DFT results

Task: estimate the DFT (r2SCAN) result for molybdenum nitride (Mo3N20) (I41/amd, tetragonal).
Answer: crystal density 1.43 g/cm3, E_hull (compound itself excluded from the hull) 225 meV/atom, cohesive energy Ec 4.86 eV per atom and DOS at the Fermi level 0.09 per eV per atom